At the r2SCAN meta-GGA level, In3GaPSb3 (space group R3m) shows a unit cell volume (hexagonal axes) of 748.4 Å³ and a number of formula units Z of 3.
According to r2SCAN meta-GGA, Ag3AuZn (space group C2/m) has a cell volume V (20 atoms) of 333.6 Å³ and a volume per atom of 16.68 Å³.
According to DFT (PBEsol), CaSnGe2 (space group P4/mmm) has a volume of the conventional unit cell (4 atoms) of 86.37 Å³ and a volume per atom of 21.59 Å³.
At the DFT (PBE) level, GaCr3MoSe8 (space group Cm) shows a volume of the unit cell (Z = 2) of 529.6 Å³.